Simulation summary

1. C16H14O4 in P-1: r²SCAN r2SCAN band gap before spin-orbit correction 2.07 eV
2. Ga2ZnSeS3 in P1: r²SCAN r2SCAN band gap before spin-orbit correction 2.60 eV
3. Ac5LaP6 in C2/m: r²SCAN r2SCAN band gap before spin-orbit correction 0.32 eV
4. Pb5Zr3Ti2O15 in Cmm2: r²SCAN r2SCAN band gap before spin-orbit correction 2.60 eV
5. ScCs2F5 in P4/mmm: r²SCAN r2SCAN band gap before spin-orbit correction 7.22 eV
6. CuCa2Li7N4 in Imm2: r²SCAN r2SCAN band gap before spin-orbit correction 0.56 eV
7. ThTl3F7 in Cm: r²SCAN r2SCAN band gap before spin-orbit correction 4.53 eV
8. PtMg3H6 in Cmc21: r²SCAN r2SCAN band gap before spin-orbit correction 1.54 eV